First-principles data

Calculations on Ca1 Cu1 O7 V2 (P2/c, no. 13) with r2SCAN+U yield a largest on-site spin moment (sphere-integrated) of 0.71 μB and an energy difference E_non-AM − EAM between the most stable non-altermagnetic and altermagnetic orders of -0.1 meV per magnetic atom.
With DFT (r2SCAN), we obtain for Fe5 Si1(01-12) surface (P-3m1, no. 164) a WF of 4.8 eV.
Calculations on Co2 Cu1 Ni1 (P4mm, no. 99) with EAM (force field) yield an elastic tensor component C44 of 102.2 GPa, a Poisson's ratio (Hill) of 0.314, a longitudinal acoustic velocity (polycrystalline average) of 5.310 km s⁻¹, a transverse sound velocity vt of the polycrystalline aggregate of 2.764 km s⁻¹ and a ΘD (elastic) of 411.0 K.
Calculations on holes in As4 Ba3 Si2 (C2/c, no. 15) with HSE06 + SOC yield a S (300 K, doping 1e+18 cm⁻³) of 630 μV/K, a S (300 K, doping 1e+19 cm⁻³) of 432 μV/K, a S (300 K, doping 1e+20 cm⁻³) of 239 μV/K and a S (300 K, doping 1e+21 cm⁻³) of 72 μV/K.
Calculations on Ge1 S4 Sn1 (C2/m, no. 12) with r2SCAN+rVV10 yield an in-plane me* of 0.42 m₀, a density-of-states mass of conduction electrons of 1.8 m₀, a conduction-band effective DOS at room temperature of 5.9e+19 cm^-3, an energy separation to the next conduction band of 0.25 eV, a hole effective mass of 0.86 m₀ and an effective hole mass in the layer plane of 0.64 m₀.
With hybrid DFT (HSE06), we obtain for V_Cu in Al1 Cu1 Hg2 S4 (I-4, no. 82) an E(0/−1) - E_VBM of 0.05 eV and an E_CBM - E(0/−1) of 1.29 eV.
Calculations on Cd2 Mg1 Te3 (Cc, no. 9) with r2SCAN+rVV10 and r2SCAN yield a dimensionless Fröhlich coupling strength for electrons of 0.424, a polaronic binding energy of a conduction electron of 9.8 meV, a polaronic electron mass of 0.15 m₀, a Frohlich coupling strength for holes of 0.938, an E_bind of the hole polaron of 22 meV and a m_pol (holes) of 0.78 m₀.
Calculations on Ga1 Hf3 Ni6 Zn2 (Immm, no. 71) with r2SCAN+rVV10 yield a theoretical band gap of 0.0 eV.
With r2SCAN+rVV10, we obtain for ScSiSe3 (R-3) a vibrational contribution to the free energy at 50 K of 37 meV atom⁻¹, a vibrational contribution to the free energy at 100 K of 33 meV atom⁻¹, a vibrational contribution to the free energy at 200 K of 15 meV atom⁻¹, a vibrational contribution to the free energy at 298 K of -13 meV atom⁻¹, a vibrational contribution to the free energy at 600 K of -141 meV atom⁻¹ and a vibrational contribution to the free energy at 1000 K of -369 meV atom⁻¹.
Calculations on CsIrZnH6 (P312) with DFT (r2SCAN) yield a formation enthalpy of -0.3 eV per atom.
Calculations on Mg1 Zr2 (R-3m, no. 166) with DFT (r2SCAN) yield a density of states at the Fermi energy of 0.45 per eV per atom.
Calculations on Rb2PbCdBr6 (Fm-3m) with hybrid DFT (HSE06) yield a theoretical band gap of 2.6 eV.